DFT results

Compound & Space group & Case & Theory & Remark & Result \\
\hline
Al2Pd4YLa & No. 187 & - & r2SCAN & - & field gradient Vzz (La) -13.5 ×10²¹ V/m²; field gradient's asymmetry (La) 0.00; quadrupole coupling size (La) 67.4 MHz; highest NQR line (La) 14.4 MHz; field gradient Vzz (Y) -5.02 ×10²¹ V/m²; field gradient's asymmetry (Y) 0.00 \\
NiTl2Li2F6 & No. 166 & - & HSE06 & - & calculated band gap 5.25 eV \\
V2NiF12 & No. 2 & - & r2SCAN+U+rVV10 & - & shear modulus 20.1 GPa; Young's modulus 48.4 GPa; Poisson ratio 0.20; density 3.63 g/cm³; hydrostatic bulk modulus 25.9 GPa; universal anisotropy index 0.54 \\
Sc8Ge3PS4 & No. 166 & - & r2SCAN & - & reflectance (450 nm) 37 %; reflectance (550 nm) 42 %; reflectance (633 nm) 43 %; reflectance (650 nm) 43 % \\
NbIrCoAl & F-43m & - & r2SCAN & - & net moment 0.50 μB/atom \\
SmIr2Ge2 & P4/nmm & - & r2SCAN & - & electrons per atom (filled shells, Sm 5d) 2.1; band centre from the Fermi level (filled shells, Sm 5d) -2.79 eV; electrons per atom (filled shells, Ir 5d) 8.1; band centre from the Fermi level (filled shells, Ir 5d) -3.09 eV; electrons per atom (filled shells, Ge 4s) 1.3; band centre from the Fermi level (filled shells, Ge 4s) -9.60 eV \\
Ni3GeAs & Pmmn & - & r2SCAN & - & mean Bader charge (Ni) 0.01 e; mean Bader charge (Ge) 0.15 e; mean Bader charge (As) -0.18 e \\
Ta2TiLa2Ba2O12 & No. 148 & - & r2SCAN & - & density 7.36 g/cm³; cohesive energy 6.95 eV/atom \\
MgBi2Te4 & No. 166 & - & r2SCAN + spin-orbit coupling & The undoped crystal's own electrons and holes change the coefficient by 10 μV/K or more up to 10¹⁹ per cm³ at 600 K and up to 10²⁰ at 900 K, and the second set's often at heavier doping and lower temperature too. Those values, of which some even have their sign reversed, hang on the gap, and on giving electrons and holes the same relaxation time. r2SCAN usually makes a gap too narrow. HSE06 gives these bands a gap of 0.32 eV & undoped conductivity over relaxation time (a, 300 K) 0.013 ×10¹⁸ per Ω m s; undoped conductivity over relaxation time (a, 600 K) 0.34 ×10¹⁸ per Ω m s; undoped conductivity over relaxation time (a, 900 K) 1.3 ×10¹⁸ per Ω m s; undoped conductivity over relaxation time (c, 300 K) 0.0029 ×10¹⁸ per Ω m s; undoped conductivity over relaxation time (c, 600 K) 0.053 ×10¹⁸ per Ω m s; undoped conductivity over relaxation time (c, 900 K) 0.18 ×10¹⁸ per Ω m s \\
Zn2HgSe3 & No. 9 & - & r2SCAN & - & calculated band gap 0.86 eV \\
VMg2O3 & No. 164 & T = 600 K & r2SCAN+U & - & frequency below which heat is carried (50%) 191 cm-1; frequency below which heat is carried (90%) 360 cm-1 \\
Hf2TiTe6 & P-3m1 & Se substituting for Te (site 1 of 3), 1 in 24 & r2SCAN+D3(BJ) & - & lattice constant a 3.901 Å; lattice constant c 20.00 Å; mean distance from the doped site to its 3 nearest neighbours 2.661 Å; change in volume per atom -0.551 % \\